First-principles data

| crystal | symmetry | case | theory | result |
|---|---|---|---|---|
| Mg4TeSe2S | P-4m2, no. 115 | 600 K | r2SCAN+rVV10 | third- to second-order force ratio F_3/F_2 in percent at classical thermal displacements 30; four-phonon percentage of the total scattering rate of heat-carrying phonons 22; coherences' conductivity κ_C as a percentage of total lattice thermal conductivity 3 |
| Ba2CuTeO6 | I4/mmm | at 300 K | r2SCAN | third- to second-order force ratio F_3/F_2 in percent at classical thermal displacements 18; four-phonon percentage of the total scattering rate of heat-carrying phonons 17; coherences' conductivity κ_C as a percentage of total lattice thermal conductivity 7 |
| skutterudite Ir2Sn3Se3 | R-3, no. 148 | 300 K | r2SCAN | third- to second-order force ratio F_3/F_2 in percent at classical thermal displacements 14; four-phonon percentage of the total scattering rate of heat-carrying phonons 2; coherences' conductivity κ_C as a percentage of total lattice thermal conductivity 2 |
| TiBaOF4 | Pbcm, no. 57 | 300 K | r2SCAN | third- to second-order force ratio F_3/F_2 in percent at classical thermal displacements 18; four-phonon percentage of the total scattering rate of heat-carrying phonons 13; coherences' conductivity κ_C as a percentage of total lattice thermal conductivity 23 |
| Fe3O2(PO4)2 | P21/c | at 300 K | r2SCAN+U | third- to second-order force ratio F_3/F_2 in percent at classical thermal displacements 15; four-phonon percentage of the total scattering rate of heat-carrying phonons 18; coherences' conductivity κ_C as a percentage of total lattice thermal conductivity 18 |
| Na2KBO3 | Pmmn, no. 59 | 300 K | r2SCAN | third- to second-order force ratio F_3/F_2 in percent at classical thermal displacements 16 |
| TaLi7O6 | R3, no. 146 | 300 K | r2SCAN | third- to second-order force ratio F_3/F_2 in percent at classical thermal displacements 18; four-phonon percentage of the total scattering rate of heat-carrying phonons 6; coherences' conductivity κ_C as a percentage of total lattice thermal conductivity 19 |
| BaPr2ZnO5 | I4/mcm | at 300 K | r2SCAN | third- to second-order force ratio F_3/F_2 in percent at classical thermal displacements 16; four-phonon percentage of the total scattering rate of heat-carrying phonons 10; coherences' conductivity κ_C as a percentage of total lattice thermal conductivity 16 |